Cu3V(PO4)4 (space group Pm) was studied in DFT (r2SCAN), where its principal EFG component Vzz at the V site equals 7.60 ×10²¹ V/m², its asymmetry parameter of the electric field gradient at V equals 0.39, its V NQCC (absolute value) equals 9.55 MHz and its highest nuclear quadrupole resonance frequency of vanadium equals 2.02 MHz.
ScNi9Al2 (space group P4/mmm) was studied in DFT (r2SCAN), where its ρλ product along the least favorable axis equals 21.6 ×10⁻¹⁶ Ω m² and its transport spin polarization equals 10 %.
Within r2SCAN with HSE06 band edges, N on Ge's site in antifluorite Mg2Ge (space group Fm-3m) is found to have an unpaired-spin count for q = +1 of 0.00 and an unpaired-spin count for q = 0 of 1.
Rb6BrF5 (space group C2/m) was studied in r2SCAN+SOC, where its VB split-off energy equals 0.38 eV, its spin-orbit-induced spin splitting in the valence band equals 0.00 meV, its valence-band spin-splitting strength αv equals 0.00 eV Å, its magnitude of the conduction-band spin splitting equals 0.00 meV and its conduction-band spin-splitting constant α equals 0.00 eV Å.
Fm-3m CaSe(100) on Fm-3m NiO(100) was studied in r2SCAN+rVV10 with HSE06 band edges, where its valence band offset ΔEv (positive if lower in NiO) equals 1.35 eV and its conduction band offset ΔEc (positive if lower in NiO) equals -0.429 eV.
Ga5AlP4Sb2 (space group Pmm2) (+1.5% biaxial strain in the (001) plane, other dimensions held) was studied in DFT (r2SCAN), where its lowest zone-center optical phonon frequency (negative if imaginary) equals 54.98 1/cm.
Within r2SCAN+rVV10 with HSE06 band edges, the trigonal PtS2(0001)/scheelite-type ZrGeO4(112) interface is found to have a valence band offset ΔEv (positive if lower in ZrGeO4) of 2.79 eV and a conduction band offset ΔEc (positive if lower in ZrGeO4) of -1.83 eV.
Tin at the arsenic position in Pt5GaAs (space group P4/mmm) (1 in 4) was studied in DFT-PBEsol, where its D(E) averaged from about 0.4 eV below to about 0.4 eV above EF equals 0.310 states/eV per atom.
Within r2SCAN+rVV10, Cs2BeS2 (space group P21/c) is found to have an a-axis hole effective mass of 1.8 m₀ and a hole mass along the b-axis of 5.4 m₀.
Within rev-vdW-DF2, Ti6RhPd (space group Pm-3) (on the lattice of V6RhPd) (remark: doubtful: the average over energy may be far from the value at the Fermi level itself, and can even change the other way) is found to have a D(E) averaged from about 0.2 eV below to about 0.2 eV above EF of 1.216 states/eV per atom.
VPd2Pt (space group P21/m) was studied in DFT (r2SCAN), where its magnitude of the spin contribution to the vanadium magnetic moment in the presence of SOC equals 1.18 μ_B.
Au4ZnIn (space group P21/m) was studied in DFT (r2SCAN), where its PDOS(EF) of gold 5d orbitals per eV per atom of Au equals 0.085, its PDOS(EF) of zinc 3d orbitals per eV per atom of Zn equals 0.006, its PDOS(EF) of indium 5s orbitals per eV per atom of In equals 0.15 and its PDOS(EF) of indium 5p orbitals per eV per atom of In equals 0.45.
Within DFT (r2SCAN), Ba2Pt2GaSn3 (space group Cm) is found to have an average net Bader charge per Ba atom of 1.25 e, an average net Bader charge per Pt atom of -1.39 e, an average net Bader charge per Ga atom of 0.14 e and an average net Bader charge per Sn atom of 0.05 e.
Within r2SCAN shifted to the HSE06 gap, PmZn3P3 (space group P63/mmc) (remark: 4f levels left out) is found to have a calculated E_onset − Eg of 1.37 eV, a direct absorption onset at α = 10 μm⁻¹ of 2.08 eV, a direct optical absorption coefficient α at λ = 589 nm of 11 per μm and an ideal solar cell efficiency for a 0.5 μm thick absorber with direct absorption only of 3.9 %.
La2ScSbO7 (space group Imma) (at 600 K) was studied in DFT (r2SCAN), where its ω at 50% κph accumulation (100 nm grains) equals 75 1/cm and its ω at 90% κph accumulation (100 nm grains) equals 347 1/cm.
Ta3Mo5 (space group P4mm) was studied in PET-MAD-S 1.6 (machine-learned potential), where its E_f equals -0.1 eV/atom.